First-principles data

* VOCl2 (space group C2/m): r2SCAN+rVV10 unit cell volume (Z = 2) 145.1 Å³
* TaMoO$_{5}$ (space group C2/m, no. 12): r2SCAN+U unit cell volume 385.3 Å³, number of formula units Z 4
* LiPtBi (space group P4/nmm, no. 129): r2SCAN+rVV10 volume of the conventional unit cell (6 atoms) 112.8 Å³
* Cs$_{2}$Li$_{3}$YO$_{4}$ (space group Ibam, no. 72): DFT (PBE) unit cell volume (40 atoms) 698.0 Å³
* ScAl4Bi4 (space group Pm): r2SCAN+rVV10 cell volume 1793 Å³, number of atoms in the cell 72
* Sr$_{2}$MnTeO$_{6}$ (space group I4/m, no. 87): r2SCAN+U unit cell volume 260.2 Å³, number of atoms in the cell 20
* Lu2PdAg (space group P4/mmm): rev-vdW-DF2 unit-cell volume 84.03 Å³, number of atoms in the cell 4
* Fe2Co2Ni5Au3 (space group Cm): r2SCAN meta-GGA cell volume V (24 atoms) 304.1 Å³